Q: What does r2SCAN give for the 193Ir Mössbauer spectrum of orthorhombic Y$_2$Ir$_3$Si$_5$ (space group Ibam)?
A: The site-averaged isomer shift δ$_{IS}$ (rel. to Ir metal) is 0.59 mm/s.